At the r2SCAN level, Ga2RuAc [#11] shows a unit cell volume (Z = 2) of 177.0 Å³ and a volume per atom of 22.13 Å³.
According to EAM (force field), Al9WTi2 [#123] has a unit cell volume (Z = 1) of 201.7 Å³.
According to r2SCAN, CdCaSrF6 [#174] has a unit cell volume of 114.3 Å³ and a number of formula units Z of 1.
At the PET-MAD-S 1.6 (machine-learned potential) level, Ti2PdN [P63/mmc] shows a cell volume of 101.1 Å³, a number of formula units Z of 2 and a volume per atom of 12.64 Å³.
According to PBEsol, NiPt [#59] has a cell volume V of 51.71 Å³ and a number of atoms in the cell of 4.
At the r2SCAN level, GaNiHf4 [#124] shows a unit-cell volume of 224.7 Å³, a number of formula units Z of 2 and a volume per atom of 18.72 Å³.
According to r2SCAN, Ir17CoMg36 [#123] has a cell volume (Z = 1) of 893.2 Å³.
At the r2SCAN+D3(BJ) level, β-bismuth monoiodide shows a cell volume V (Z = 8) of 654.1 Å³.
At the PET-MAD-S 1.6 (machine-learned potential) level, Al3ZnPt4 [#139] shows a cell volume of 230.2 Å³ and a number of formula units Z of 2.
At the rigid-ion Morse (force field) level, ZrGeSi2O8 [#5] shows a unit cell volume of 386.7 Å³ and a number of atoms in the cell of 24.
According to PBEsol, InSc3N4 [#65] has a conventional cell volume of 184.1 Å³, a number of atoms in the cell of 16 and a volume per atom of 11.51 Å³.
At the r2SCAN+rVV10 level, Li2OsO4 [P-1] shows a volume of the conventional unit cell (Z = 2) of 144.1 Å³ and a volume per atom of 10.29 Å³.
At the HSE06 level, Ca3SbBO3 [#194] shows a cell volume (Z = 2) of 292.5 Å³ and a volume per atom of 18.28 Å³.
According to r2SCAN, ScZrCo2 [Fm-3m] has a unit cell volume (16 atoms) of 255.8 Å³ and a volume per atom of 15.99 Å³.
At the PBEsol level, Fe5B2Si [#140] shows a conventional cell volume of 299.7 Å³ and a number of atoms in the cell of 32.
According to PET-MAD-S 1.6 (machine-learned potential), HfHg3Se2Br6 [#14] has a unit cell volume of 740.9 Å³ and a number of atoms in the cell of 24.
According to PET-OMAD-S (machine-learned potential), BiCu2SbS4 [#31] has a conventional cell volume of 329.0 Å³, a number of formula units Z of 2 and a volume per atom of 20.56 Å³.
According to r2SCAN, Ti2GaSiN5 [#15] has a unit cell volume of 1526 Å³, a number of formula units Z of 16 and a volume per atom of 10.60 Å³.
According to r2SCAN, monazite-type terbium phosphate has a unit cell volume (24 atoms) of 273.8 Å³.
At the r2SCAN+rVV10 level, ScHg2CsCl6 [#119] shows a unit cell volume (Z = 2) of 730.6 Å³ and a volume per atom of 36.53 Å³.
At the r2SCAN+U level, vanadium pentoxide [#129] shows a unit cell volume of 181.7 Å³, a number of formula units Z of 2 and a volume per atom of 12.98 Å³.
At the PET-MAD-S 1.6 (machine-learned potential) level, Zr3RhIn3Ge2 [P-62m] shows a volume of the conventional unit cell of 175.3 Å³ and a number of atoms in the cell of 9.
At the r2SCAN level, CaRuAsF [P4/nmm] shows a unit-cell volume (Z = 2) of 133.2 Å³.
At the vdW-DF level, CdHgBr4 [P-4m2] shows a volume of the unit cell of 225.5 Å³, a number of formula units Z of 1 and a volume per atom of 37.59 Å³.
According to MACE-MPA-0 (machine-learned potential), Ga2Fe2RhCo3 [#69] has a cell volume (Z = 4) of 399.5 Å³ and a volume per atom of 12.49 Å³.
At the r2SCAN+rVV10 level, PdLiCl4 [#2] shows a unit-cell volume (6 atoms) of 125.3 Å³.
At the LDA level, B2 CdAu [#221] shows a unit cell volume of 35.65 Å³ and a number of atoms in the cell of 2.
According to r2SCAN, beta-copper tetraborate has a unit cell volume (Z = 4) of 357.1 Å³.
At the PET-OMAD-S (machine-learned potential) level, VTaO5 [#11] shows a cell volume of 179.4 Å³ and a number of formula units Z of 2.
According to PBE, Ba2BiSbS6 [C2/m] has a cell volume V (Z = 2) of 553.6 Å³ and a volume per atom of 27.68 Å³.
According to r2SCAN, HfOTe [#129] has a volume of the conventional unit cell (Z = 2) of 121.3 Å³.
At the r2SCAN level, GaAlBaO4 [#9] shows a conventional cell volume of 428.5 Å³ and a number of atoms in the cell of 28.